r2SCAN+rVV10 predicts that the lithium calcium tin chloride LiCaSnCl5 (No. 1) has a shear modulus of elasticity of 6 GPa and a Young's modulus E of 15 GPa.

r2SCAN gives In2Ga3P4As (Cm) a hole eff. mass (directional harmonic avg.) of 0.200 m_e.

HSE06 gives the tungsten–vacancy complex (W_Hf–Va_O) in ordered Hf0.5Zr0.5O2 (No. 7) (alloy with ordered site occupancy) (remark: some electrons of W_Hf–v_O(-4) may be the host's own; shallow levels aren't counted) a lowest stable q of -4 e.

r2SCAN+SOC predicts that holes in Cu2ScInO4 (P-3m1) (remark: The undoped crystal's own electrons and holes change the coefficient by 10 μV/K or more up to 10¹⁹ per cm³ at 900 K, and the second set's often at heavier doping and lower temperature too. Those values hang on the gap, and on giving electrons and holes the same relaxation time. r2SCAN usually makes a gap too narrow. HSE06 gives these bands a gap of 2.10 eV) has a highest power factor normalised by the relaxation time at room temperature of 46 ×10¹⁰ W/(m K² s), a highest power factor normalised by the relaxation time at 600 K of 68 ×10¹⁰ W/(m K² s) and a highest power factor normalised by the relaxation time at 900 K of 78 ×10¹⁰ W/(m K² s).

r2SCAN+rVV10 gives the radium telluride RaTe3 (No. 113) a magnetic moment of 0.00 μB per atom.

r2SCAN with HSE06 band edges gives a nitrogen substitutional on oxygen (N_O) in geikielite (magnesium titanium trioxide) (No. 148) a zero-phonon line energy E_ZPL for capture of an electron by the defect with charge 0 of 3.02 eV.

r2SCAN+U predicts that BaMnP2O7 (P-1) has a pressure coefficient of the highest-frequency mode of -2.0 cm-1/GPa, a Grueneisen coefficient of the highest-lying vibrational mode of -0.09, a minimum mode Grüneisen parameter γ_min (ω ≥ 50 cm-1) of -2.2 and a K of 52 GPa.

r2SCAN+rVV10 gives the strontium erbium indium bromide SrErInBr6 (No. 163) a heat of formation of -1.88 eV atom⁻¹.